We ran r2SCAN on Ta4W3Mo4 (space group C2/m) and found that its unscreened intraband plasma energy is 6.13 eV, its minimum unscreened plasma energy over polarizations is 5.42 eV, its lowest-energy plasmon is 15.13 eV, its Q_LSP (−ε′/ε″) at 633 nm is 0.16, its solar absorptance αs (opaque) is 34 % and its T_lum (film thickness 10 nm) is 18 %.